DFT results

Q: What does r2SCAN+U give for Li4Cr3Sn5O16 (Cm)?
A: The net magnetic moment μ is 0.00 μ_B/atom.

Q: What does r²SCAN give for Os2B (P63/mmc)?
A: The E_form is -0.13 eV atom⁻¹.